CsK2Mg3H9 (R-3m) by DFT-r2SCAN → volume of the unit cell (hexagonal axes, Z = 3) 677.7 Å³
InGaSb2 (P3m1) by PET-MAD-S 1.6 (machine-learned potential) → volume of the unit cell (4 atoms) 127.9 Å³, volume per atom 31.99 Å³
trigonal Al2C3N3Zr8 (P-3m1) by DFT-r2SCAN → volume of the unit cell (Z = 1) 236.0 Å³, volume per atom 14.75 Å³
tetragonal CdPbS2 (P4/mmm) by MACE-MPA-0 (machine-learned potential) → volume of the unit cell (Z = 1) 96.24 Å³, volume per atom 24.06 Å³